Calculations on hexagonal BaCl<sub>3</sub> (P6<sub>3</sub>/mmc, #194) with r2SCAN+rVV10 (remark: the magnetic order is undecided) yield a total magnetic moment of 1.0 μB per formula unit.

Calculations on tetragonal CoRu (P4/mmm, #123) with AM05 yield a total magnetic moment of 0.50 μB/formula unit.

With DFT (PBEsol), we obtain for orthorhombic CoFe (Imma, #74) a magnetic moment per formula unit of 4.35 μB.

With r2SCAN meta-GGA, we obtain for orthorhombic Sr<sub>2</sub>CuAgF<sub>8</sub> (Fmmm, #69) (remark: doubtful: two programs disagree under PBEsol; another spin order may be lower) a net moment of 2.00 μB/formula unit.

With SCAN+rVV10, we obtain for monoclinic Fe<sub>3</sub>In<sub>4</sub> (C2/m, #12) a net moment per formula unit of 0.00 μB.

Calculations on orthorhombic LiTa<sub>3</sub>N<sub>4</sub> (Pnnm, #58) with r2SCAN meta-GGA yield a magnetic moment of 0.00 μB per formula unit.

Calculations on rhombohedral LaAgO<sub>2</sub> (R-3m, #166) with HSE06 hybrid DFT yield a magnetic moment per formula unit of 0.00 μB.

Calculations on Li2Th5Sb4O6 (P4mm) with r2SCAN meta-GGA yield a total magnetic moment per formula unit of 0.00 μB.

Calculations on orthorhombic Ni<sub>3</sub>Si<sub>5</sub>As (Imm2, #44) with r2SCAN meta-GGA yield a magnetic moment of 0.00 μB/formula unit.

With r2SCAN meta-GGA, we obtain for orthorhombic CoNb<sub>2</sub>S<sub>4</sub> (Pnnm, #58) a total magnetization of 0.00 μB per formula unit.

With r2SCAN+U, we obtain for alpha-iron(II) molybdate a magnetic moment per formula unit of 0.00 μB.

With r2SCAN meta-GGA, we obtain for orthorhombic Sc<sub>7</sub>Zr<sub>3</sub>Si<sub>6</sub> (Amm2, #38) a net magnetic moment of 0.00 μB per formula unit.